First-principles data

crystal, symmetry, system, theory, remark, result, measured
BaInGeH, P3m1, -, SevenNet-0 (machine-learned potential), -, V/N 25.1 Å³/atom, -
AlFe5Ga2, "I4/mmm, tetragonal", -, r2SCAN meta-GGA, -, E_form -0.07 eV atom⁻¹, -
Cs3Nd2S6Sm, "C2/m, monoclinic", -, HSE06 hybrid DFT, 4f levels left out, calculated minimum direct energy gap 3.27 eV, -
Ba2CaO6Pd3, "Fmmm, orthorhombic", "La_Ca, in the growth that favours it most", r2SCAN with HSE06 band edges, further charges may be stable, defect formation energy at the valence band maximum (q = +1) -0.43 eV; defect formation energy at the valence band maximum (q = 0) 1.53 eV, -
In3Sc3Se8Zr, "R-3m, rhombohedral", Tm_In, r2SCAN+rVV10 with HSE06 band edges, further charges may be stable, number of unpaired non-4f electrons (q = +2) 0.00; number of unpaired non-4f electrons (q = +1) 1, -
Sr2NiSbO6, C2/m, -, HSE06 hybrid DFT, -, largest unsigned sphere-projected magnetic moment among nickel sites 1.03 μ_B, -
MgPbSSe, P-6m2, "(11-20) surface, 5.9 Å film", HSE06@PBE, -, calculated E_gap 1.20 eV, -
CoCsO8Ru2, "R-3, rhombohedral", -, HSE06 hybrid DFT, -, calculated bandgap E_g for a single spin orientation 2.98 eV, -
Am2FrLiO4, "Cmcm, orthorhombic", -, r2SCAN meta-GGA, -, orbital-resolved DOS at E_F for Am 6d (eV⁻¹ per Am atom) 0.043; orbital-resolved DOS at E_F for Am 5f (eV⁻¹ per Am atom) 0.74; orbital-resolved DOS at E_F for O 2p (eV⁻¹ per O atom) 0.050, -
Li6Cu5AuAs2OCl2, P4/mmm, no spin, r2SCAN meta-GGA, -, V/N 14.2 Å³/atom, -
IrO2(110) [P42/mnm]/InBi(001) [P4/nmm], -, -, r2SCAN+rVV10, -, work per unit area to separate the interface into two free surfaces 1.67 J/m²; closest atomic contact across the interface 2.11 Å; ΔΦ (IrO2 relative to InBi) 1.57 eV, -
AsCuFSr, "P4/nmm, tetragonal", -, HSE06 hybrid DFT, -, density of electronic states g(E) within roughly 0.2 eV on either side of the Fermi level 0.296 states/eV per atom, -
Al2NP, "Pmn21, orthorhombic", at 6 GPa, B3LYP, -, calculated lowest direct band-gap energy E_dir 1.721 eV, -
CaRhSrZn, "R3m, rhombohedral", -, r2SCAN+rVV10, -, real part ε_1 of the complex permittivity for 633 nm light -3.3; imaginary part of the dielectric function at 633 nm 10, -
AlCu(001) slab, "Pmma, orthorhombic", Cu termination above Al, r2SCAN meta-GGA, -, E_surf 0.95 J/m², -
Ge2HgNiO6, "C2/c, monoclinic", -, r2SCAN+U, -, ⟨V_Bader⟩(Hg) 17.8 Å³; ⟨V_Bader⟩(Ni) 9.1 Å³; ⟨V_Bader⟩(Ge) 7.8 Å³; ⟨V_Bader⟩(O) 13.3 Å³, -
C8H10N4Se2, "C2/c, monoclinic", -, r2SCAN+rVV10, -, energy above the ground-state hull 223 meV atom⁻¹; cohesive energy of the solid 4.56 eV atom⁻¹; theoretical density 2.10 g cm⁻³, -
LiNd2HO3, Immm, -, r2SCAN meta-GGA, -, centroid of the Li-projected phonon DOS 481 cm⁻¹; centroid of the Nd-projected phonon DOS 143 cm⁻¹; centroid of the O-projected phonon DOS 362 cm⁻¹; centroid of the H-projected phonon DOS 1066 cm⁻¹, -
Ba2Ca2Au3, C2/m, -, r2SCAN meta-GGA, -, orbital-resolved DOS at E_F for Ba 5d (eV⁻¹ per Ba atom) 0.75; orbital-resolved DOS at E_F for Ca 3d (eV⁻¹ per Ca atom) 0.44; orbital-resolved DOS at E_F for Au 5d (eV⁻¹ per Au atom) 0.028, -
h-Fe3O4, "Cmcm, orthorhombic", -, r2SCAN+U, -, theoretical density 5.56 g cm⁻³; decomposition energy (negative if stable) 91 meV atom⁻¹, "Fe3O4 (inverse spinel, Fd-3m): density 5.2 g/cm³"
Co2Ni5, "C2/c, monoclinic", -, r2SCAN meta-GGA, -, bulk modulus B 222 GPa, -
wurtzite ZnO, P63mc, As on O's site, DD-RSH-CAM, further charges may be stable, zero-phonon line (ZPL) for hole capture at q = -1 2.91 eV; average vibrational quantum for hole capture by a center of charge -1 52 meV, -
Ag4(SO4)Te, P213, -, r2SCAN meta-GGA, -, root-mean-square displacement of Ag along one axis at 0 K 0.050 Å; root-mean-square displacement of Te along one axis at 0 K 0.041 Å; root-mean-square displacement of S along one axis at 0 K 0.047 Å; root-mean-square displacement of O along one axis at 0 K 0.071 Å, -
Y2Nb2Ge2C, I4/mmm, -, r2SCAN meta-GGA, -, real part ε_1 of the complex permittivity for 633 nm light 0.78; imaginary part of the dielectric function at 633 nm 16, -
Cu2PuSi2, "I4/mmm, tetragonal", -, r2SCAN meta-GGA, -, average net Bader charge per Pu atom 1.40 e; average net Bader charge per Cu atom -0.30 e; average net Bader charge per Si atom -0.40 e, -
Cd2Sn2AsP3, C2, -, r2SCAN meta-GGA, -, E_form -0.18 eV atom⁻¹, -
La8Sb3Te4S, R-3m, -, r2SCAN+rVV10, -, average net Bader charge per La atom 1.54 e; average net Bader charge per Sb atom -1.72 e; average net Bader charge per Te atom -1.40 e; average net Bader charge per S atom -1.58 e, -
N, C2/c, -, BEEF-vdW, -, electron effective mass m* 2.25 m_e, -
PbInVCl6, P312, -, r2SCAN+U+rVV10, -, V/N 29.6 Å³/atom, -
F6NiPd(0001) slab, "R-3, rhombohedral", half a layer of Ni termination above 3 F, r2SCAN+U, -, outward relaxation of surface Ni atoms relative to the slab center -2.09 Å, -
HfPd2Zr, "Cmmm, orthorhombic", -, HSE06 hybrid DFT, -, calculated E_gap 0.00 eV, -
BaSrRhAs, Amm2, -, r2SCAN+rVV10, -, Ba 5p orbital occupancy per atom 5.9; barycentre of the filled part of the Ba 5p band referenced to the Fermi energy -13.94 eV; Rh 4d orbital occupancy per atom 8.9; barycentre of the filled part of the Rh 4d band referenced to the Fermi energy -1.95 eV; As 4s orbital occupancy per atom 1.7; barycentre of the filled part of the As 4s band referenced to the Fermi energy -10.82 eV, -